Compound	Symmetry	Theory	Result
CdZn2SeTe2	I-4m2	r²SCAN+SOC	cell volume (Z = 2) 342.8 Å³
tetragonal S4 Sc5 Si1	I4/m	DFT (r2SCAN)	cell volume V (20 atoms) 366.0 Å³
D022 VPt$_3$	-	DFT (PBEsol)	conventional cell volume 115.2 Å³; number of formula units Z 2
hexagonal O1 Sr1	P6$_3$/mmc	rigid-ion Morse (force field)	volume of the unit cell 83.94 Å³; number of atoms in the cell 4; volume per atom 20.99 Å³